First-principles data

[r2SCAN+rVV10] orthorhombic NaNbV2O8 (space group Pnma, #62): total magnetic moment = 0.00 μB per formula unit
[PBE] hexagonal CsTaSe3 (space group P6_3/mmc, #194): total magnetic moment = 0.00 μB per formula unit
[r2SCAN] trigonal BaSr2Sb2 (space group P-3m1, #164): total magnetic moment = 0.00 μB per formula unit
[r2SCAN] CaYCo2N2 (space group P-4m2): total magnetic moment = 3.0 μB per formula unit
[r2SCAN] monoclinic AlNbO3 (space group C2/m, #12): total magnetic moment = 0.00 μB per formula unit
[HSE06] rhombohedral Ba2YBiO6 (space group R-3, #148): total magnetic moment = 0.00 μB per formula unit
[PBE+U] orthorhombic Ba2LaFe3O7 (space group Fmmm, #69) (remark: another spin order may be lower): total magnetic moment = 1.00 μB per formula unit
[PBE] B2 CoTi (space group Pm-3m, #221): total magnetic moment = 0.84 μB per formula unit
[WC] orthorhombic CrMo2Pt6Zn3 (space group Cmmm, #65) (remark: not the ground state): total magnetic moment = 3.02 μB per formula unit
[r2SCAN+rVV10] O3-type sodium titanium disulfide (remark: the magnetic order is undecided): total magnetic moment = 0.00 μB per formula unit
[r2SCAN] orthorhombic Hf3B (space group Pmn2_1, #31): total magnetic moment = 0.00 μB per formula unit
[r2SCAN+rVV10] Te4S2 (space group C2/m): total magnetic moment = 0.00 μB per formula unit
[rVV10] Nb2VS6 (space group Cm) (remark: another spin order may be lower): total magnetic moment = 2.39 μB per formula unit
[r2SCAN+rVV10] tetragonal MnZnS2 (space group P-4m2, #115): total magnetic moment = 0.00 μB per formula unit
[r2SCAN] tetragonal Hf2Ta4N3 (space group P4_2/mnm, #136): total magnetic moment = 0.00 μB per formula unit
[r2SCAN+rVV10] monoclinic Rb3Ag2PuCl9 (space group C2/m, #12): total magnetic moment = 0.00 μB per formula unit